non-crystalline Hf0.66Al0.23Mg0.11O1.775 by r2SCAN+rVV10 (remark: a learned potential made the glass) => vibrational entropy at 300 K 2.23 k_B per atom, zero-point energy 72.7 meV atom⁻¹
PuRhH4 (space group Cmcm) by r2SCAN meta-GGA => E_above_hull 0.0 meV atom⁻¹, atomisation energy per atom 3.48 eV per atom, N(E_F) 0.48 per eV per atom, bare Sommerfeld coefficient 6.72 mJ/(mol K²), density 10.06 g/cm³, energy of formation including the spin-orbit interaction -0.460 eV per atom
TaB4 (space group P63/mmc) by DFT (PBEsol) => lowest ω_opt(Γ) (< 0 if imaginary) 96.56 1/cm, average linear thermal expansion coefficient at 300 K 4.933 ×10⁻⁶ K⁻¹, macroscopic Grüneisen parameter at 300 K 1.310, C_p at 300 K 77.85 J/(mol K), entropy S at T = 298.15 K 61.70 J/(mol K)
Sn3Bi2Sb6 (space group R-3m) by r2SCAN+rVV10 => E_above_hull 22 meV atom⁻¹, atomisation energy per atom 2.92 eV per atom, N(E_F) 0.20 per eV per atom, bare Sommerfeld coefficient 5.1 mJ/(mol K²), density 7.40 g/cm³, energy of formation including the spin-orbit interaction 0.011 eV per atom
Sc2AlSnC (space group P4/mmm) by r2SCAN meta-GGA => E_above_hull 82 meV atom⁻¹, atomisation energy per atom 5.11 eV per atom, N(E_F) 0.49 per eV per atom, bare Sommerfeld coefficient 5.75 mJ/(mol K²), density 4.82 g/cm³, energy of formation including the spin-orbit interaction -0.606 eV per atom
VCu5Zn4 (space group P4/mmm) by r2SCAN meta-GGA => atomisation energy per atom 3.07 eV per atom, N(E_F) 0.28 per eV per atom, bare Sommerfeld coefficient 6.5 mJ/(mol K²), density 8.34 g/cm³
half-Heusler YAuSn (space group F-43m) by r2SCAN meta-GGA => heat capacity at constant volume (50 K) 32.1 J/(mol K), heat capacity at constant volume (100 K) 57.6 J/(mol K), heat capacity at constant volume (200 K) 69.6 J/(mol K), heat capacity at constant volume (298 K) 72.6 J/(mol K), heat capacity at constant volume (600 K) 74.1 J/(mol K), heat capacity at constant volume (1000 K) 74.7 J/(mol K)
PtSn4 alloyed with Sb at 5 of 16 Sn positions by r2SCAN meta-GGA (remark: it fails the test of stability) => volumetric change from elements to compound -6.36 %, formation enthalpy -0.2438 eV/atom, energy relative to the lowest-energy decomposition products 0.0860 eV/atom
Ti6Rh5Au (space group Immm) by r2SCAN meta-GGA => E_above_hull 48 meV atom⁻¹, atomisation energy per atom 5.60 eV per atom, N(E_F) 0.91 per eV per atom, bare Sommerfeld coefficient 25.7 mJ/(mol K²), density 9.20 g/cm³, energy of formation including the spin-orbit interaction -0.717 eV per atom
Ag3IrBr8 (space group R-3m) by r2SCAN+rVV10 => E_above_hull 1 meV atom⁻¹, atomisation energy per atom 2.77 eV per atom, N(E_F) 0.85 per eV per atom, bare Sommerfeld coefficient 23.9 mJ/(mol K²), density 5.98 g/cm³, energy of formation including the spin-orbit interaction -0.360 eV per atom
CoNi2Te2 (space group Ibam) by PBEsol+DMFT => γ 8.795 mJ/(mol K²)
Ba2CuZn6Al (space group R-3m) by r2SCAN meta-GGA => E_above_hull 45 meV atom⁻¹, atomisation energy per atom 2.26 eV per atom, N(E_F) 0.49 per eV per atom, bare Sommerfeld coefficient 11.5 mJ/(mol K²), density 5.79 g/cm³
CaMn4Ge6 (space group I-42m) by PBEsol+DMFT => γ 114.7 mJ/(mol K²)
Cd2AgGaTe4 (space group I-42m) by DFT (PBEsol) => lowest ω_opt(Γ) (< 0 if imaginary) 32.31 1/cm, average linear thermal expansion coefficient at 300 K 5.568 ×10⁻⁶ K⁻¹, macroscopic Grüneisen parameter at 300 K 0.597, C_p at 300 K 194.56 J/(mol K), entropy S at T = 298.15 K 368.80 J/(mol K)
Ho2Cu2In (space group P4/mbm) by r2SCAN meta-GGA => vib. entropy (50 K) 33.5 J/(mol K), vib. entropy (100 K) 91.0 J/(mol K), vib. entropy (200 K) 167.5 J/(mol K), vib. entropy (298 K) 215.5 J/(mol K), vib. entropy (600 K) 301.5 J/(mol K), vib. entropy (1000 K) 365.0 J/(mol K)
Ti2MnRh5 (space group Pbam) by r2SCAN meta-GGA => E_above_hull 21 meV atom⁻¹, atomisation energy per atom 5.67 eV per atom, N(E_F) 0.59 per eV per atom, bare Sommerfeld coefficient 11.12 mJ/(mol K²), density 9.83 g/cm³
TiPd2Au2 (space group C2/m) by r2SCAN meta-GGA => E_above_hull 0.0 meV atom⁻¹, atomisation energy per atom 4.42 eV per atom, N(E_F) 0.52 per eV per atom, bare Sommerfeld coefficient 6.15 mJ/(mol K²), density 13.7 g/cm³, energy of formation including the spin-orbit interaction -0.487 eV per atom
RuCuSb6 (space group C2/m) by r2SCAN+rVV10 => E_above_hull 44 meV atom⁻¹, atomisation energy per atom 3.52 eV per atom, N(E_F) 0.37 per eV per atom, bare Sommerfeld coefficient 6.88 mJ/(mol K²), density 7.38 g/cm³, energy of formation including the spin-orbit interaction -0.065 eV per atom
B6P (space group Cmce) by r2SCAN, harmonic => first phonon band gap edge ratio from r2SCAN (upper/lower, 1 when there is no gap) 1.02, zero-point vibrational energy (ZPVE) from the r2SCAN meta-GGA 128.3 meV atom⁻¹, r²SCAN-calculated S_vib at 298 K 42.7 J/(mol K)
BaAu2In (space group R-3m) by r2SCAN meta-GGA => E_above_hull 79 meV atom⁻¹, atomisation energy per atom 3.46 eV per atom, N(E_F) 0.49 per eV per atom, bare Sommerfeld coefficient 4.60 mJ/(mol K²), density 9.64 g/cm³, energy of formation including the spin-orbit interaction -0.639 eV per atom
Li4(OH)3Br (space group P21/m) by r2SCAN meta-GGA => heat capacity at constant volume (50 K) 31 J/(mol K), heat capacity at constant volume (100 K) 67 J/(mol K), heat capacity at constant volume (200 K) 138 J/(mol K), heat capacity at constant volume (298 K) 180 J/(mol K), heat capacity at constant volume (600 K) 228 J/(mol K), heat capacity at constant volume (1000 K) 244 J/(mol K)
Y4NiAl (space group F-43m) by r2SCAN meta-GGA => E_above_hull 0.0 meV atom⁻¹, atomisation energy per atom 4.44 eV per atom, N(E_F) 1.01 per eV per atom, bare Sommerfeld coefficient 14.22 mJ/(mol K²), density 4.84 g/cm³
LaYAl6 (space group R3m) by r2SCAN meta-GGA => E_above_hull 45 meV atom⁻¹, atomisation energy per atom 4.13 eV per atom, N(E_F) 0.33 per eV per atom, bare Sommerfeld coefficient 6.16 mJ/(mol K²), density 3.89 g/cm³
non-crystalline Si–B–C (36 at.% Si, 58 at.% B and 6 at.% C, density 2.074 g/cm³) by r2SCAN+rVV10 (remark: a learned potential made the glass) => vibrational entropy at 300 K 1.56 k_B per atom, zero-point energy 92.6 meV atom⁻¹